1. Bi3SbSe2Te4 (Pm): rev-vdW-DF2 unit cell volume (Z = 1) 323.7 Å³
2. monoclinic Be2Si2As3P (Pm): vdW-DF-cx volume of the unit cell 148.7 Å³, number of formula units Z 1